| formula | space group | theory | formation energy [eV atom⁻¹] |
|---|---|---|---|
| Pb$_{3}$Bi$_{2}$S$_{6}$ | Cmcm | r²SCAN, corrected for spin-orbit coupling | -0.42 |
| PbMgCr2O8 | P-3m1 | r2SCAN | -2.00 |
| Zr$_{4}$Pt$_{3}$NiGe$_{4}$ | R3m | PET-OMat-S (machine-learned potential) | -0.94 |
| Mn$_{4}$Fe$_{2}$GaGe | Pmmm | PBEsol | -0.08 |